Formula; Space group; Theory; Result
Al2Ga3InN6; P-4m2, tetragonal; PBEsol; "lowest zone-centre optic mode frequency (negative when imaginary) 93.21 cm^-1; average electronic part of the relative permittivity 5.916; mean phonon thermal conductivity κ_ph at a temperature of 300 K 68.68 W m⁻¹ K⁻¹; in-plane (⊥ c) lattice thermal conductivity at 300 K 85.03 W m⁻¹ K⁻¹; c-axis κ_lat at 300 K 35.98 W m⁻¹ K⁻¹; isotopically pure lattice thermal conductivity κ_pure at 300 K, averaged over x, y and z 72.48 W m⁻¹ K⁻¹"
Sc4AsP2; Cmcm; r2SCAN; "Sc–P nearest-neighbor distance 2.53 Å; Sc–As nearest-neighbor distance 2.68 Å"